First-principles data

We ran r²SCAN+rVV10 on Ca2YTe3 (Immm) and found that its volume of the unit cell (12 atoms) is 366.2 Å³ and its volume per atom is 30.52 Å³.

We ran r²SCAN+rVV10 on C12H8ClFN4O7 (#2) and found that its volume of the unit cell is 678.5 Å³ and its number of formula units Z is 2.

When rhombohedral perovskite RbGeI3 is calculated with PET-MAD-S 1.6 (machine-learned potential), the volume of the unit cell (hexagonal axes, 15 atoms) is 661.6 Å³ and the volume per atom is 44.11 Å³.

We ran PBEsol on chalcopyrite CuBSe2 and found that its volume of the unit cell (16 atoms) is 264.7 Å³.

We ran HSE06 on HfTi5In2 (#65) and found that its volume of the unit cell is 298.8 Å³, its number of formula units Z is 2 and its volume per atom is 18.68 Å³.

When Gd2YTe4 (P2/m) is calculated with r²SCAN+rVV10, the volume of the unit cell is 230.9 Å³, the number of formula units Z is 1 and the volume per atom is 32.99 Å³.

We ran r2SCAN on OsGaAl (Fdd2) and found that its volume of the unit cell (24 atoms) is 334.1 Å³ and its volume per atom is 13.92 Å³.

We ran HSE06 on Mo2RuAl (#71) and found that its volume of the unit cell is 114.6 Å³ and its number of formula units Z is 2.

We ran EAM (force field) on PdNiAu6 (#139) and found that its volume of the unit cell (16 atoms) is 256.2 Å³ and its volume per atom is 16.02 Å³.

When ScHf2Rh5 (#55) is calculated with r2SCAN, the volume of the unit cell is 254.2 Å³, the number of formula units Z is 2 and the volume per atom is 15.89 Å³.

We ran r²SCAN+rVV10 on Sb4Se3S3 (#11) and found that its volume of the unit cell is 528.0 Å³ and its number of formula units Z is 2.

We ran r2SCAN on TaPt8 (#139) and found that its volume of the unit cell (Z = 2) is 278.3 Å³.

When ordered NiGe0.5Si0.5 (#4) is calculated with r2SCAN, the volume of the unit cell (8 atoms) is 95.62 Å³ and the volume per atom is 11.95 Å³.

When ScHf3N4 (#221) is calculated with r2SCAN, the volume of the unit cell (Z = 1) is 91.92 Å³.

We ran BEEF-vdW on Sc6NiPd2Zn3 (#65) and found that its volume of the unit cell (24 atoms) is 439.0 Å³ and its volume per atom is 18.29 Å³.

When Sn7Si5 (#156) is calculated with PBE, the volume of the unit cell (12 atoms) is 352.3 Å³.

We ran PBEsol on Al2PAs (#11) and found that its volume of the unit cell is 178.5 Å³ and its number of formula units Z is 2.

When ilmenite-type LiNbO3 (R-3) is calculated with PET-OMat-S (machine-learned potential), the volume of the unit cell (hexagonal axes) is 348.5 Å³, the number of formula units Z is 6 and the volume per atom is 11.62 Å³.

When ordered Lu2W1.5Mo1.5O12 (#5) is calculated with r2SCAN, the volume of the unit cell is 880.6 Å³, the number of atoms in the cell is 68 and the volume per atom is 12.95 Å³.

When PdCo5NiAgIn4 (#25) is calculated with PBE, the volume of the unit cell is 205.4 Å³, the number of atoms in the cell is 12 and the volume per atom is 17.11 Å³.

We ran MACE-MPA-0 (machine-learned potential) on Cr8Co (#139) and found that its volume of the unit cell (Z = 2) is 209.7 Å³ and its volume per atom is 11.65 Å³.

We ran r²SCAN+rVV10 on Li2Mn(OH)6 (#1) and found that its volume of the unit cell is 207.6 Å³ and its number of atoms in the cell is 30.

When In2Ga2AsP2Sb (P2) is calculated with PBEsol, the volume of the unit cell (8 atoms) is 203.0 Å³.

When ordered SbTe0.5Se0.5 (#156) is calculated with r²SCAN+rVV10, the volume of the unit cell (12 atoms) is 361.3 Å³.

When Mg2PdSb (#225) is calculated with r2SCAN, the volume of the unit cell is 309.8 Å³ and the number of formula units Z is 4.

We ran PET-OMat-S (machine-learned potential) on ScGaAlN3 (Imm2) and found that its volume of the unit cell (12 atoms) is 119.9 Å³.

When seifertite (SiO2) is calculated with LDA+U, the volume of the unit cell (12 atoms) is 91.04 Å³.

We ran PBEsol on Pb2SiC (#160) and found that its volume of the unit cell (hexagonal axes) is 508.1 Å³ and its number of formula units Z is 6.

When Lu2Pd2In (#127) is calculated with r2SCAN, the volume of the unit cell is 209.0 Å³, the number of atoms in the cell is 10 and the volume per atom is 20.90 Å³.

When ZnIn (#187) is calculated with PBE, the volume of the unit cell is 44.52 Å³, the number of atoms in the cell is 2 and the volume per atom is 22.26 Å³.

When HfTaC (#156) is calculated with PBEsol, the volume of the unit cell is 43.81 Å³, the number of atoms in the cell is 3 and the volume per atom is 14.60 Å³.

We ran r2SCAN on MgSn2O3 (Cmcm) and found that its volume of the unit cell (24 atoms) is 396.0 Å³.